Simulation summary

Mg₃RhCu₂In₃ (space group P-62m) by r²SCAN -> incompressibility 76 GPa